According to DFT-HSE06, BaPdGe3 in I4mm has a unit-cell volume (Z = 2) of 216.7 Å³. According to PET-MAD-S 1.6 (machine-learned potential), Ta4ZrC5 in #166 has a unit-cell volume (hexagonal axes) of 344.1 Å³ and a number of formula units Z of 3. According to r2SCAN+rVV10, IrAsS3 in #1 has a unit-cell volume of 1580 Å³, a number of formula units Z of 16 and a volume per atom of 19.75 Å³. According to SevenNet-l3i5 (machine-learned potential), ZnAl2Se2S2 in P-42m has a unit-cell volume of 319.5 Å³ and a number of atoms in the cell of 14. According to DFT-r2SCAN, Ga3Li8 in #166 has a unit-cell volume (hexagonal axes) of 519.4 Å³, a number of formula units Z of 3 and a volume per atom of 15.74 Å³. According to rev-vdW-DF2, Dy2Ge6O2Se7 in #164 has a unit-cell volume (Z = 1) of 354.8 Å³. According to DFT-PBEsol, Ti5HfSb2 in P-4m2 has a unit-cell volume (8 atoms) of 141.9 Å³ and a volume per atom of 17.74 Å³. According to DFT-r2SCAN, hexagonal CsNiF3 in P63/mmc has a unit-cell volume (10 atoms) of 175.0 Å³. According to SevenNet-0+D3(BJ) (machine-learned potential), LaPbSOCl in Pm has a unit-cell volume (Z = 2) of 251.9 Å³ and a volume per atom of 25.19 Å³. At the r2SCAN+D3(BJ) level, Ga5H9 in #107 (remark: doubtful: two programs disagree under rev-vdW-DF2) shows a unit-cell volume of 449.1 Å³ and a number of formula units Z of 2. At the DFT-r2SCAN level, BaB2O4 in #2 shows a unit-cell volume of 167.6 Å³ and a number of atoms in the cell of 14. At the DFT-HSE06 level, SnAu8 in #139 shows a unit-cell volume (18 atoms) of 326.4 Å³. At the vdW-DF3-opt1 level, Ti4Ni3 in P6/mmm shows a unit-cell volume (Z = 1) of 93.21 Å³. At the SevenNet-l3i5 (machine-learned potential) level, TiMnSb in P4/nmm shows a unit-cell volume (6 atoms) of 109.2 Å³ and a volume per atom of 18.20 Å³. At the r2SCAN-L level, ordered BaI1.5Br0.5 in #164 shows a unit-cell volume of 237.6 Å³ and a number of atoms in the cell of 6. According to r2SCAN+U, Rb2VO3 in C2/m has a unit-cell volume of 469.2 Å³, a number of formula units Z of 4 and a volume per atom of 19.55 Å³. At the DFT-r2SCAN level, CrV5Ta4Ge2 in #38 shows a unit-cell volume of 354.5 Å³ and a number of formula units Z of 2. According to DFT-PBEsol, AuAg2K3As2 in #12 has a unit-cell volume (16 atoms) of 428.0 Å³. At the MACE-MPA-0 (machine-learned potential) level, MgCaEuPAs in #36 shows a unit-cell volume of 504.0 Å³, a number of formula units Z of 4 and a volume per atom of 25.20 Å³. At the DFT (LDA) level, In3Sb2As in #156 shows a unit-cell volume (6 atoms) of 190.4 Å³. According to DFT-r2SCAN, Pd2Al2GeSi in Pnma has a unit-cell volume of 399.4 Å³, a number of formula units Z of 4 and a volume per atom of 16.64 Å³. According to DFT-r2SCAN, TlHgCa2 in #38 has a unit-cell volume of 230.5 Å³, a number of atoms in the cell of 8 and a volume per atom of 28.81 Å³. At the DFT-HSE06 level, Ba2P2S6 in #14 shows a unit-cell volume (Z = 2) of 534.4 Å³. According to DFT-PBEsol, AlZn2V in #123 has a unit-cell volume (4 atoms) of 54.03 Å³.